Computed values

Calculations on AgInGeTe4 [I-4] (at 300 K) with r2SCAN+rVV10 yield a frequency below which heat is carried (50%) of 26 cm-1 and a frequency below which heat is carried (90%) of 47 cm-1.
Calculations on In₃AlP₂As₂ [P3m1] (-4.5% [11̄00] uniaxial strain, lateral dimensions fixed) with r2SCAN meta-GGA yield a lowest optical phonon at the zone centre (negative if imaginary) of 35.24 cm⁻¹.